Computed values

Compound, Space group, Method, Electronic permittivity, Refractive index, Birefringence, Reflectance below the gap, Electronic polarisability [Å³ per formula unit]
CsUF6, R-3, HSE06, 2.17, 1.47, 0.023, 0.037, 10.3